Simulation summary

Crystal & Symmetry & Case & Theory & Pair binding energy for C_{O}⁻² + V_{O}⁺² ⇌ (C_{O}-V_{O})⁰ (> 0 is attractive) [eV] & Pair binding energy for C_{O}⁻² + V_{O}⁺¹ ⇌ (C_{O}-V_{O})⁻¹ (> 0 is attractive) [eV] & Pair binding energy for C_{O}⁻² + V_{O}⁰ ⇌ (C_{O}-V_{O})⁻² (> 0 is attractive) [eV] \\
\hline
monoclinic ZrO2 & P21/c & C on O's site next to a vacancy of O & r2SCAN & 1.67 & 0.94 & 0.28 \\